First-principles data

r²SCAN predicts that TiTa8 [I4/mmm] has a volume of the conventional unit cell of 322.9 Å³ and a number of formula units Z of 2.
SevenNet-0 (machine-learned potential) gives ordered Hf₀.₂₅Zr₀.₇₅Se₂ [P-4m2] a volume of the conventional unit cell of 285.2 Å³ and a number of atoms in the cell of 12.
PBE+D3(BJ) predicts that LaLuO₃ [P3m1] has a volume of the conventional unit cell (5 atoms) of 73.13 Å³ and a volume per atom of 14.63 Å³.
PBE predicts that RhZn₂ [Cmcm] has a volume of the conventional unit cell of 167.3 Å³, a number of formula units Z of 4 and a volume per atom of 13.94 Å³.
r2SCAN+U predicts that Ce₂U₂O₇ [Fd-3m] has a volume of the conventional unit cell (Z = 8) of 1385 Å³ and a volume per atom of 15.74 Å³.
PBEsol predicts that Li2PbSnS2Se2 [P2] has a volume of the conventional unit cell of 369.8 Å³ and a number of formula units Z of 2.
PBEsol predicts that CGeSi₄ [Imm2] has a volume of the conventional unit cell of 199.8 Å³ and a number of formula units Z of 2.
GFN1-xTB (tight binding) gives HfSi₅C₆ [P3m1] a volume of the conventional unit cell (Z = 1) of 145.2 Å³.
LDA gives Ir₂B₃ [P6₃/mmc] a volume of the conventional unit cell (Z = 2) of 98.34 Å³.
r²SCAN gives Pt3In2 [P63/mmc] a volume of the conventional unit cell (Z = 4) of 377.2 Å³.
r²SCAN gives DyPdTl [P-62m] a volume of the conventional unit cell of 197.4 Å³, a number of formula units Z of 3 and a volume per atom of 21.93 Å³.
mBEEF gives Mg6SnAl [P4/mmm] a volume of the conventional unit cell of 169.8 Å³ and a number of formula units Z of 1.
MACE-MPA-0 (machine-learned potential) gives Co [Fm-3m] a volume of the conventional unit cell (4 atoms) of 43.61 Å³ and a volume per atom of 10.90 Å³.
HSE06+D3 gives monoclinic SrAl₂O₄ a volume of the conventional unit cell (Z = 4) of 372.4 Å³.
SCAN+rVV10 gives Ga₃AlSbAs₃ [P3m1] a volume of the conventional unit cell of 192.4 Å³ and a number of atoms in the cell of 8.
r2SCAN+rVV10 gives α-VIr [Cmmm] a volume of the conventional unit cell of 107.7 Å³ and a number of atoms in the cell of 8.
PET-MAD-S 1.6 (machine-learned potential) predicts that Suzuki-type Li₆MgCl₈ has a volume of the conventional unit cell (Z = 4) of 1085 Å³.
PBEsol gives Au [Im-3m] a volume of the conventional unit cell (2 atoms) of 34.04 Å³ and a volume per atom of 17.02 Å³.
r²SCAN predicts that Fe₅S₄ [I4/m] has a volume of the conventional unit cell of 274.7 Å³, a number of atoms in the cell of 18 and a volume per atom of 15.26 Å³.
PBEsol gives hexagonal Na₃P a volume of the conventional unit cell (Z = 2) of 183.7 Å³.
r²SCAN predicts that Na₄Sn [R-3m] has a volume of the conventional unit cell (hexagonal axes) of 430.9 Å³, a number of atoms in the cell of 15 and a volume per atom of 28.73 Å³.
r²SCAN gives HgHfN2 [R-3m] a volume of the conventional unit cell (hexagonal axes, 12 atoms) of 179.5 Å³.
PBE gives Cu₂B₃PS₄ [I-4m2] a volume of the conventional unit cell (Z = 2) of 277.2 Å³ and a volume per atom of 13.86 Å³.
r2SCAN+rVV10 predicts that PbC₂O₄ [P-1] has a volume of the conventional unit cell of 179.1 Å³, a number of formula units Z of 2 and a volume per atom of 12.79 Å³.
r²SCAN gives LaNi₅Si₂ [Immm] a volume of the conventional unit cell of 222.1 Å³ and a number of formula units Z of 2.
PBEsol gives BaBTe3 [P1] a volume of the conventional unit cell of 341.7 Å³, a number of formula units Z of 2 and a volume per atom of 34.17 Å³.
MACE-MPA-0 (machine-learned potential) gives Cu₃Co₃Ni₄ [P4mm] a volume of the conventional unit cell (10 atoms) of 112.8 Å³ and a volume per atom of 11.28 Å³.
r²SCAN predicts that CaAg2Se2 [P-3m1] has a volume of the conventional unit cell of 116.0 Å³, a number of atoms in the cell of 5 and a volume per atom of 23.19 Å³.
MACE-MPA-0 (machine-learned potential) predicts that W₃TiC₄ [Cmmm] has a volume of the conventional unit cell of 163.3 Å³ and a number of atoms in the cell of 16.
r²SCAN gives Ti2Au [I4/mmm] a volume of the conventional unit cell of 101.9 Å³, a number of atoms in the cell of 6 and a volume per atom of 16.98 Å³.
LAK predicts that Ca₃InO [Pm-3m] has a volume of the conventional unit cell of 118.4 Å³ and a number of atoms in the cell of 5.
PET-OMAD-S (machine-learned potential) gives RbLi2CuS2 [P-6m2] a volume of the conventional unit cell of 115.8 Å³, a number of atoms in the cell of 6 and a volume per atom of 19.30 Å³.